Simulation summary

Calculations on K₄HfO₄ (P-1) with r2SCAN yield an electron density of states mass of 0.53 m_e, an effective density of conduction states at 300 K of 9.7e+18 per cm³, a distance to the next conduction band of 1.26 eV, a hole mass of 14 m_e, a hole density of states mass of 10 m_e and an effective density of valence states at 300 K of 7.9e+20 per cm³.